Li23 Sr6(1 0 0) surface (Fm-3m), outermost layer half a plane of Li, subsurface 4 Li and Sr and, on the other side, outermost layer half a plane of Li, subsurface Li3Sr4 by r²SCAN => surface energy γ̄ (mean of top and bottom surfaces) 0.49 J m⁻², average tensile surface stress (τ_11 + τ_22)/2 0.1 N/m